Simulation summary

Within r2SCAN, orthorhombic SnPtY (#44) is found to have a cell volume V (Z = 4) of 264.6 Å³.
Within r2SCAN+D3, orthorhombic BeCH₄I₂ (#40) is found to have a unit-cell volume of 610.9 Å³ and a number of atoms in the cell of 32.
Within r2SCAN, Ca5LaMg4 (P4/mmm) is found to have a unit-cell volume (10 atoms) of 334.2 Å³.
rhombohedral U₃B₂N₂ (#166) was studied in r2SCAN, where its volume of the conventional unit cell (hexagonal axes, 21 atoms) equals 272.2 Å³.
Within PBEsol, hexagonal Au₃YB₂ (#191) is found to have a unit-cell volume of 90.89 Å³ and a number of atoms in the cell of 6.
tetragonal CdK₂GeSe₄ (#82) was studied in PBEsol, where its unit cell volume equals 478.1 Å³, its number of formula units Z equals 2 and its volume per atom equals 29.88 Å³.
tetragonal GaCoNi₂ (#139) was studied in r2SCAN, where its volume of the conventional unit cell (8 atoms) equals 89.76 Å³ and its volume per atom equals 11.22 Å³.
Within r2SCAN, rhombohedral Au₂Ir₃ (#166) is found to have a unit-cell volume (hexagonal axes) of 232.2 Å³ and a number of atoms in the cell of 15.
Within GFN1-xTB (tight binding), tetragonal CSi₂ (#119) is found to have a volume of the conventional unit cell (12 atoms) of 171.5 Å³.
Within PBEsol, triclinic GaIn₅N₂P₂As₂ (#1) is found to have a unit cell volume of 257.2 Å³, a number of formula units Z of 1 and a volume per atom of 21.43 Å³.
orthorhombic PtCa₂O₄ (#55) was studied in MACE-MPA-0+D3(BJ) (machine-learned potential), where its volume of the conventional unit cell (Z = 2) equals 175.0 Å³.
Within r2SCAN, monoclinic Ru₂SrO₄ (#11) is found to have a volume of the conventional unit cell of 363.7 Å³ and a number of formula units Z of 4.
Within r2SCAN, LiCr2N3 (P-3m1) is found to have a unit cell volume of 53.10 Å³ and a number of formula units Z of 1.
IrAl2 (Fm-3m) was studied in PBEsol, where its unit cell volume equals 200.0 Å³ and its number of atoms in the cell equals 12.
quadruple perovskite Fe₄Cu₃CaO₁₂ (#204) was studied in r2SCAN+U, where its volume of the unit cell equals 396.0 Å³ and its number of formula units Z equals 2.
orthorhombic AlInPSb (#25) was studied in PBEsol, where its cell volume V (4 atoms) equals 86.51 Å³.
Within HSE06+D3(BJ), trigonal HfSeTe (#156) is found to have a unit-cell volume of 78.07 Å³ and a number of formula units Z of 1.
Within r2SCAN, trigonal SrCmIO₆ (#163) is found to have a conventional cell volume of 281.9 Å³ and a number of atoms in the cell of 18.
Within r2SCAN, EuAg2Al3 (P6/mmm) is found to have a volume of the unit cell (6 atoms) of 117.5 Å³.
Lu5Pb3 (P63/mcm) was studied in r2SCAN, where its unit cell volume (16 atoms) equals 432.5 Å³.
Within LDA, rock-salt vanadium monocarbide is found to have a cell volume V of 68.43 Å³ and a number of atoms in the cell of 8.
FeCoPt (I4mm) was studied in r2SCAN, where its cell volume (Z = 2) equals 77.58 Å³.
monoclinic GaCd₂CuTe₄ (#8) was studied in PBE, where its volume of the conventional unit cell (16 atoms) equals 512.0 Å³.
monoclinic RhSc₅ (#12) was studied in SOGGA, where its cell volume (Z = 2) equals 254.2 Å³.